Compound; Space group; System; Method; Result; lab value
Pd2O3; R-3c; double counting: following, kelvin: 600; PBEsol+DMFT at 600 K; "minimum of the magnetic-ion character at the VBM and at the CBM (DMFT, 0 if gapless or if the gap is set by a wide band) 0.0 %; electronic heat capacity coefficient by DMFT 13.0 mJ/(mol K²)"; -
wurtzite boron nitride (BN); -; external pressure of 16 GPa; PBEsol; "lowest optical phonon frequency at Γ (imaginary shown as negative) 470.8 cm-1; average linear CTE at 300 K 1.286 ppm/°C; basal-plane linear expansion coefficient α_⊥ at 300 K 1.280 ppm/°C; c-axis coefficient of thermal expansion (CTE) at 300 K 1.298 ppm/°C; heat-capacity-weighted average of the mode Grüneisen parameters at 300 K 0.764; heat capacity C_p at 300 K 15.320 J/(mol K)"; "BN (w-BN (wurtzite), P63mc) at ambient pressure: heat capacity = 16.51 J/(mol K) (300 K); BN (wurtzite, P63mc) at ambient pressure: linear thermal expansion coefficient = 2.7 10⁻⁶/K (296 K), linear thermal expansion coefficient = 2.3 10⁻⁶/K (in the basal plane, 300 K), linear thermal expansion coefficient = 2.7 10⁻⁶/K (along c, 300 K)"
L12 HfIr3; -; -; LDA; "lowest optical phonon frequency at Γ (imaginary shown as negative) 138.1 cm-1; average linear CTE at 300 K 6.229 ppm/°C; heat-capacity-weighted average of the mode Grüneisen parameters at 300 K 2.239; heat capacity C_p at 300 K 98.88 J/(mol K); S(298.15 K) 142.36 J/(mol K)"; -
HgS2Sr; C2/m; element: Sr; r²SCAN, harmonic; "high-to-low edge ratio of the lowest-lying vibrational band gap at the r2SCAN level (1 if no gap opens) 1.4; zero-point energy E_ZP from r2SCAN phonons 28.6 meV/atom; lattice vibrational entropy (r2SCAN, T = 298 K) 160.8 J/(mol K); lattice specific heat at 298 K in the harmonic approximation (r2SCAN) 93.6 J/(mol K); Sr phonon band center from r2SCAN 112 cm-1"; -
body-centered tetragonal indium metal (In); -; external pressure of 4 GPa; PBEsol; "heat capacity C_p at 300 K 25.86 J/(mol K); S(298.15 K) 53.34 J/(mol K)"; "In (I4/mmm) at ambient pressure: standard entropy = 57.82 J/(mol K) (298.15 K); In (body-centred tetragonal, I4/mmm) at ambient pressure: heat capacity = 27.4 J/(mol K) (293 K)"
LiBF4; Pmn21; -; a learned potential, harmonic, on a structure that the potential relaxed and DFT didn't; "first phononic band gap edge ratio from a machine-learned interatomic potential (upper/lower, 1 when there is no gap) 1.23; ZPE (MLIP) 84.0 meV/atom; MLIP vibrational entropy S_vib at 298 K 113.4 J/(mol K)"; -
ZrOF2·6H2O; P2/m; -; a learned potential, harmonic, on a structure that the potential relaxed and DFT didn't; "first phononic band gap edge ratio from a machine-learned interatomic potential (upper/lower, 1 when there is no gap) 1.07; ZPE (MLIP) 205.9 meV/atom; MLIP vibrational entropy S_vib at 298 K 299 J/(mol K)"; -
cubic Laves phase CaPd2; -; -; PBEsol; "lowest optical phonon frequency at Γ (imaginary shown as negative) 72.47 cm-1; average linear CTE at 300 K 11.61 ppm/°C; heat-capacity-weighted average of the mode Grüneisen parameters at 300 K 1.734; heat capacity C_p at 300 K 74.04 J/(mol K); S(298.15 K) 110.73 J/(mol K)"; -
NiPdSc2; Fm-3m; -; PET-OMAD-S (machine-learned potential); "average linear CTE at 300 K 13.63 ppm/°C; heat-capacity-weighted average of the mode Grüneisen parameters at 300 K 1.902; heat capacity C_p at 300 K 97.32 J/(mol K); S(298.15 K) 148.68 J/(mol K)"; -
FeSSb; P21/c; element: Sb; a learned potential, harmonic, on a structure that the potential relaxed and DFT didn't; "first phononic band gap edge ratio from a machine-learned interatomic potential (upper/lower, 1 when there is no gap) 1.13; ZPE (MLIP) 46.4 meV/atom; MLIP vibrational entropy S_vib at 298 K 73.2 J/(mol K); centroid of the Sb partial VDOS from a machine-learned force field (MLFF) 151 cm-1; rms displacement of Sb along one axis at 298 K from a machine-learned potential 0.061 Å"; -
zircon-type scandium(III) phosphate (ScPO4); -; -; PET-OMAD-S (machine-learned potential); "lowest optical phonon frequency at Γ (imaginary shown as negative) 121.4 cm-1; average linear CTE at 300 K 5.090 ppm/°C; basal-plane linear expansion coefficient α_⊥ at 300 K 4.247 ppm/°C; c-axis coefficient of thermal expansion (CTE) at 300 K 6.774 ppm/°C; heat-capacity-weighted average of the mode Grüneisen parameters at 300 K 0.888; heat capacity C_p at 300 K 99.00 J/(mol K)"; linear thermal expansion coefficient = 5.5 10⁻⁶/K (zircon, 293 to 1473 K, average over axes, high-temperature XRD), linear thermal expansion coefficient = 8.4 10⁻⁶/K (zircon, along c, 293 to 1473 K, high-temperature XRD), heat capacity = 93.05 J/(mol K) (298 K)
Al2Pt2Rh; I4/mmm; -; PET-MAD, harmonic, on a structure that the potential relaxed and DFT didn't; "first phononic band gap edge ratio from a machine-learned interatomic potential (upper/lower, 1 when there is no gap) 1.4; ZPE (MLIP) 35.7 meV/atom; MLIP vibrational entropy S_vib at 298 K 161.0 J/(mol K)"; -
LaS4Y3; Pm-3m; -; PET-OMAD-S (machine-learned potential); "average linear CTE at 300 K 11.95 ppm/°C; heat-capacity-weighted average of the mode Grüneisen parameters at 300 K 1.872; heat capacity C_p at 300 K 187.92 J/(mol K); S(298.15 K) 248.40 J/(mol K)"; -
LaIn3; Pm-3m; -; PET-OMAD-S (machine-learned potential); "lowest optical phonon frequency at Γ (imaginary shown as negative) 72.28 cm-1; average linear CTE at 300 K 19.75 ppm/°C; heat-capacity-weighted average of the mode Grüneisen parameters at 300 K 2.195; heat capacity C_p at 300 K 101.96 J/(mol K); S(298.15 K) 192.00 J/(mol K)"; -
CoHoIn5; P4/mmm; -; PBEsol, quasi-harmonic to first order, at constant pressure, with the electrons' part, if any; heat capacity at constant pressure at 300 K by PBEsol 175.7 J/(mol K); -
SmTeBr; Pnma; -; r²SCAN, quasi-harmonic to first order, at constant pressure, with the electrons' part, if any; C_p(300 K) from r2SCAN 75.3 J/(mol K); -